With r²SCAN, we obtain for Ti2W5Co [No. 123] (remark: the magnetic order is undecided) a net magnetic moment of 0.00 μB per formula unit.
With PBE+U, we obtain for Ni4Sn2As2O13 [No. 44] a net magnetic moment of 0.00 μB per formula unit.
Calculations on Hf6In2N [No. 225] with r²SCAN (remark: the magnetic order is undecided) yield a net magnetic moment of 0.81 μB per formula unit.
With r²SCAN, we obtain for BaPbZr2O6 [No. 123] a net magnetic moment of 0.00 μB per formula unit.
With r2SCAN+U, we obtain for Li2TiF4 [No. 227] (remark: the magnetic order is undecided) a net magnetic moment of 2.00 μB per formula unit.
Calculations on Na2Pd2O3 [Imm2] with r²SCAN yield a net magnetic moment of 0.00 μB per formula unit.
Calculations on scacchite (manganese dichloride) with LDA+U (remark: not the ground state) yield a net magnetic moment of 5.00 μB per formula unit.
Calculations on NaLiBeI4 [I-4] with r2SCAN+rVV10 yield a net magnetic moment of 0.00 μB per formula unit.
With r2SCAN+U, we obtain for Sr2CuFeSn2O6 [No. 30] a net magnetic moment of 0.00 μB per formula unit.
With r2SCAN+rVV10, we obtain for BaBe2O3 [No. 194] a net magnetic moment of 0.00 μB per formula unit.
Calculations on NaLiBa2H6 [No. 99] with r²SCAN yield a net magnetic moment of 0.00 μB per formula unit.
With r²SCAN, we obtain for Ra2LaTaO6 [R-3m] a net magnetic moment of 0.00 μB per formula unit.
Calculations on Ag2CrF8 [No. 2] with r²SCAN yield a net magnetic moment of 2.00 μB per formula unit.
With HSE06+D3, we obtain for CuBe2GaTe4 [No. 82] a net magnetic moment of 0.00 μB per formula unit.
With r²SCAN, we obtain for Ca16IrSi7O32 [No. 8] (remark: the magnetic order is undecided) a net magnetic moment of 1.00 μB per formula unit.
With PBE, we obtain for YNi [No. 221] a net magnetic moment of 0.00 μB per formula unit.